Calculated properties

r²SCAN+rVV10 with HSE06 band edges gives MgTi2O5(110) (Cmcm) covered by TiSi2(010) (Cmcm) (remark: this method failed a lab check: a barrier's change between two metals on one substrate) a φBn of 0.62 eV and a φBp of 3.83 eV.
r²SCAN+rVV10 with HSE06 band edges predicts that B4C(010) (Cm) covered by Hf2S(10-10) (P6_3/mmc) (remark: this method failed a lab check: a barrier's change between two metals on one substrate) has a φBn of 2.17 eV and a φBp of 1.61 eV.
r²SCAN+rVV10 with HSE06 band edges gives Cu3AsS4(110) (Pmn2_1) covered by WB(001) (I4_1/amd) (remark: this method failed a lab check: a barrier's change between two metals on one substrate) a φBn of 0.45 eV and a φBp of 0.52 eV.
r²SCAN+rVV10 with HSE06 band edges predicts that P6/mmm CoSn(0001) on R-3 ZnTiO3(0001) (remark: this method failed a lab check: a barrier's change between two metals on one substrate) has a φBn of 2.11 eV and a φBp of 2.65 eV.